First-principles data

AuKS5 (Ibam, orthorhombic), V(K) center, Wyckoff position 4d (0.5, 0, 0), growth conditions most favorable for the defect / r²SCAN with HSE06 band edges (remark: further charges may be stable) / energy of defect formation with the Fermi level at the gap centre 0.61 eV
zincblende cadmium monosulfide (F-43m, cubic), Y(Cd) center, under the most favorable growth conditions for the defect / r²SCAN with HSE06 band edges (remark: further charges may be stable) / energy of defect formation with the Fermi level at the gap centre 0.10 eV
AuAgO2 (P21/c, monoclinic), Cl(O) center, in equilibrium with the host's decomposition products / r²SCAN with HSE06 band edges (remark: further charges may be stable) / energy of defect formation with the Fermi level at the gap centre 1.85 eV
Al2ZnGeN4 (I-42m, tetragonal), Mg(Al) center, in equilibrium with the host's decomposition products / r²SCAN with HSE06 band edges (remark: further charges may be stable) / energy of defect formation with the Fermi level at the gap centre 1.21 eV
SiSe2 (silicon(IV) selenide) (I-42d, tetragonal), F(Se) center, under the most favorable growth conditions for the defect / r²SCAN+rVV10 with HSE06 band edges / energy of defect formation with the Fermi level at the gap centre 1.65 eV
karrooite (magnesium dititanate) (Cmcm, orthorhombic), Al(Mg) center, under the most favorable growth conditions for the defect / r²SCAN with HSE06 band edges (remark: further charges may be stable) / energy of defect formation with the Fermi level at the gap centre -1.42 eV
NbAgRb2S4 (Fddd, orthorhombic), F(S) center, under the most favorable growth conditions for the defect / r²SCAN+rVV10 with HSE06 band edges / energy of defect formation with the Fermi level at the gap centre 1.70 eV
Cu2CdGeSe4 (copper cadmium germanium selenide) (Pmn21, orthorhombic), Co(Cu) center, under the most favorable growth conditions for the defect / r²SCAN with HSE06 band edges / energy of defect formation with the Fermi level at the gap centre 0.54 eV
dehydroxylated pyrophyllite (Al2Si4O11) (P-1), Cl on O's site, site 1a at 0 0 0, in the growth that favours it most / r²SCAN+rVV10 with HSE06 band edges (remark: further charges may be stable) / energy of defect formation with the Fermi level at the gap centre 0.44 eV
β-Cs2I4O11, C(O) center, 4e (0.06, 0.75, 0.72), μi from equilibrium with the host's decomposition phases / r²SCAN with HSE06 band edges / energy of defect formation with the Fermi level at the gap centre 4.64 eV
V3BiSr2O11 (P-1, triclinic), v(Sr) center, 2i site at (0.16, 0.61, 0.86), under the growth conditions most favorable for the defect / r²SCAN with HSE06 band edges / energy of defect formation with the Fermi level at the gap centre 1.53 eV
zircon-type scandium orthovanadate, N(O) center, under the most favorable growth conditions for the defect / r²SCAN with HSE06 band edges (remark: further charges may be stable) / energy of defect formation with the Fermi level at the gap centre 3.54 eV
orthorhombic-I zirconium(IV) oxide, Li(i) center, under the most favorable growth conditions for the defect / r²SCAN with HSE06 band edges (remark: further charges may be stable) / energy of defect formation with the Fermi level at the gap centre -0.16 eV
SnCaSr (Pnma, orthorhombic), V(Sn) center, under the most favorable growth conditions for the defect / r²SCAN with HSE06 band edges (remark: further charges may be stable) / energy of defect formation with the Fermi level at the gap centre 0.68 eV